- ScRuGe in P-62m: DFT-r2SCAN intrinsic resistivity at 300 K 77.0 μΩ cm
- BaYLiSe₃ in P2₁/m, no. 11: AM05 (remark: doubtful) mh* (harmonic average over directions) 0.831 m_0